formula  space group  theory  result  expt.
PbPdCl4  I-4m2  r2SCAN+rVV10 shifted to the HSE06 gap  refractive index extrapolated to infinite wavelength 2.06; optical dielectric constant 4.23; refractive index at 589 nm 2.14; double refraction at long wavelengths 0.213; birefringence (λ = 589 nm) 0.241; optical absorption edge at 1 μm⁻¹ (direct transitions only) 3.19 eV  -
MgMn5Br12  C2/m  r2SCAN+U+rVV10 shifted to the HSE06 gap  refractive index extrapolated to infinite wavelength 1.93; optical dielectric constant 3.72; refractive index at 589 nm 1.97; double refraction at long wavelengths 0.041; birefringence (λ = 589 nm) 0.046; Abbe value 31  -
RbY(NH2)4  C2/c  r2SCAN shifted to the HSE06 gap  refractive index extrapolated to infinite wavelength 1.64; optical dielectric constant 2.68; refractive index at 589 nm 1.66; double refraction at long wavelengths 0.030; birefringence (λ = 589 nm) 0.038; Abbe value 33  -
LaMg3As3  R-3  r2SCAN+rVV10 shifted to the HSE06 gap  refractive index extrapolated to infinite wavelength 2.96; optical dielectric constant 8.77; refractive index at 589 nm 3.66; double refraction at long wavelengths 0.131; birefringence (λ = 589 nm) 0.511; optical absorption edge at 1 μm⁻¹ (direct transitions only) 2.17 eV  -
fransoletite (Ca3Be2(HPO4)2(PO4)2·4H2O)  -  r2SCAN shifted to the HSE06 gap  refractive index extrapolated to infinite wavelength 1.57; optical dielectric constant 2.47; refractive index at 589 nm 1.58; double refraction at long wavelengths 0.026; birefringence (λ = 589 nm) 0.026; Abbe value 85  refractive index = 1.586 (fransoletite, at 589 nm, greatest principal value)
CaPr2B10O19  C2  r2SCAN shifted to the HSE06 gap  refractive index extrapolated to infinite wavelength 1.69; optical dielectric constant 2.85; refractive index at 589 nm 1.70; double refraction at long wavelengths 0.052; birefringence (λ = 589 nm) 0.055; Abbe value 71  -
Na2Pd3O4  Immm  r2SCAN shifted to the HSE06 gap  refractive index extrapolated to infinite wavelength 2.56; optical dielectric constant 6.53; refractive index at 589 nm 2.80; double refraction at long wavelengths 0.486; birefringence (λ = 589 nm) 0.709; optical absorption edge at 1 μm⁻¹ (direct transitions only) 2.82 eV  -
C9H13N5O6  P-1  r2SCAN+rVV10 shifted to the HSE06 gap  refractive index extrapolated to infinite wavelength 1.84; optical dielectric constant 3.39; refractive index at 589 nm 1.95; double refraction at long wavelengths 0.578; birefringence (λ = 589 nm) 0.748; Abbe value 8.1  -
Na2CeSbSe4  P2/m  r2SCAN+rVV10 shifted to the HSE06 gap  refractive index extrapolated to infinite wavelength 2.60; optical dielectric constant 6.74; refractive index at 589 nm 2.81; double refraction at long wavelengths 0.224; birefringence (λ = 589 nm) 0.330; optical absorption edge at 1 μm⁻¹ (direct transitions only) 2.32 eV  -
Na3Sr3Sb2P  P-62m  r2SCAN+rVV10 shifted to the HSE06 gap  refractive index extrapolated to infinite wavelength 2.76; optical dielectric constant 7.62; refractive index at 589 nm 3.40; double refraction at long wavelengths 0.006; birefringence (λ = 589 nm) 0.027; optical absorption edge at 1 μm⁻¹ (direct transitions only) 1.83 eV  -
Ca2Ti2O5Se2  C2/m  r2SCAN shifted to the HSE06 gap  refractive index extrapolated to infinite wavelength 2.26; optical dielectric constant 5.11; refractive index at 589 nm 2.41; double refraction at long wavelengths 0.209; birefringence (λ = 589 nm) 0.253; optical absorption edge at 1 μm⁻¹ (direct transitions only) 2.30 eV  -
ordered In0.5Al0.5Sb  P-4m2  r2SCAN+rVV10 shifted to the HSE06 gap  refractive index extrapolated to infinite wavelength 3.39; optical dielectric constant 11.5; refractive index at 589 nm 4.37; double refraction at long wavelengths 0.005; birefringence (λ = 589 nm) 0.048; optical absorption edge at 1 μm⁻¹ (direct transitions only) 1.36 eV  -
C28H30N4O4  P-1  r2SCAN+rVV10 shifted to the HSE06 gap  refractive index extrapolated to infinite wavelength 1.80; optical dielectric constant 3.25; refractive index at 589 nm 1.87; double refraction at long wavelengths 0.402; birefringence (λ = 589 nm) 0.484; Abbe value 15  -
C6H8MnN8O4  Pnnm  r2SCAN+rVV10 shifted to the HSE06 gap  refractive index extrapolated to infinite wavelength 1.61; optical dielectric constant 2.61; refractive index at 589 nm 1.63; double refraction at long wavelengths 0.238; birefringence (λ = 589 nm) 0.254; Abbe value 46  -
Na2AlCrF8  Cmmm  r2SCAN+U shifted to the HSE06 gap  refractive index extrapolated to infinite wavelength 1.41; optical dielectric constant 1.99; refractive index at 589 nm 1.42; double refraction at long wavelengths 0.043; birefringence (λ = 589 nm) 0.046; Abbe value 82  -
NH4AuWSe4  I-4  r2SCAN+rVV10 shifted to the HSE06 gap  refractive index extrapolated to infinite wavelength 2.77; optical dielectric constant 7.66; refractive index at 589 nm 4.37; double refraction at long wavelengths 0.128; birefringence (λ = 589 nm) 0.126; optical absorption edge at 1 μm⁻¹ (direct transitions only) 2.09 eV  -